{"compound": "rhombohedral NiFe", "space_group": "No. 166", "method": "r²SCAN", "magnetic moment per formula unit [μB]": 3.42}
{"compound": "tetragonal Pt₄NiAu", "space_group": "No. 123", "method": "HSE", "magnetic moment per formula unit [μB]": 2.07}
{"compound": "In2WN4", "space_group": "Fd-3m", "method": "r²SCAN", "magnetic moment per formula unit [μB]": 0.00}
{"compound": "hexagonal CeSeH", "space_group": "No. 194", "method": "PBEsol+SOC", "magnetic moment per formula unit [μB]": 0.93}
{"compound": "rhombohedral Tc₂Be₁₇", "space_group": "No. 166", "method": "r²SCAN", "magnetic moment per formula unit [μB]": 0.8}
{"compound": "monoclinic Na₂Mn₂S₃", "space_group": "No. 11", "method": "GGA-PBE", "magnetic moment per formula unit [μB]": 0.00}
{"compound": "orthorhombic Mg₂FeH₄", "space_group": "No. 63", "method": "r²SCAN", "magnetic moment per formula unit [μB]": 0.00}
{"compound": "rhombohedral Ba₃Cr₂O₈", "space_group": "No. 166", "method": "GGA-PBE", "magnetic moment per formula unit [μB]": 2.00}
{"compound": "MgCN3H3", "space_group": "P63/m", "method": "HSE", "magnetic moment per formula unit [μB]": 0.00}
{"compound": "Mg38TeSe31S6", "space_group": "P-6", "method": "r²SCAN", "magnetic moment per formula unit [μB]": 0.00}
{"compound": "CuSc7Cl12", "space_group": "R-3", "method": "r²SCAN", "magnetic moment per formula unit [μB]": 0.00}
{"compound": "orthorhombic Sc₂RhSn₆", "space_group": "No. 65", "method": "r²SCAN", "magnetic moment per formula unit [μB]": 0.00}
{"compound": "Bi2Ge2S5", "space_group": "Pnma", "method": "r2SCAN+rVV10", "magnetic moment per formula unit [μB]": 0.00}
{"compound": "orthorhombic Lu₂O₃", "space_group": "No. 71", "method": "PBE0", "magnetic moment per formula unit [μB]": 0.00}
{"compound": "ZrTa2N4", "space_group": "Cmcm", "method": "r²SCAN", "magnetic moment per formula unit [μB]": 0.00}
{"compound": "orthorhombic LiMnO₄", "space_group": "No. 63", "method": "r²SCAN", "magnetic moment per formula unit [μB]": 0.00}
{"compound": "orthorhombic CuFeO(PO₄)", "space_group": "No. 62", "method": "r2SCAN+U", "magnetic moment per formula unit [μB]": 0.00}
{"compound": "tetragonal MgCdZn₂Be₄Te₈", "space_group": "No. 81", "method": "r²SCAN", "magnetic moment per formula unit [μB]": 0.00}
{"compound": "orthorhombic LiMgRuIrSi₂", "space_group": "No. 17", "method": "r²SCAN", "magnetic moment per formula unit [μB]": 0.00}
{"compound": "tetragonal Fe₂PdNi", "space_group": "No. 123", "method": "GGA-PBEsol", "remark": "doubtful", "magnetic moment per formula unit [μB]": 6.72}
{"compound": "spinel CdSc₂S₄", "method": "r2SCAN+rVV10", "magnetic moment per formula unit [μB]": 0.00}
{"compound": "D022-Mn3Ga", "space_group": "I4/mmm", "method": "DFT-LDA", "magnetic moment per formula unit [μB]": 1.86}
{"compound": "orthorhombic MnPd₂PtO₆", "space_group": "No. 65", "method": "OFR2", "remark": "another spin order may be lower", "magnetic moment per formula unit [μB]": 3.74}
{"compound": "cubic Fe₅Co₃", "space_group": "No. 229", "method": "revTPSS", "magnetic moment per formula unit [μB]": 18.66}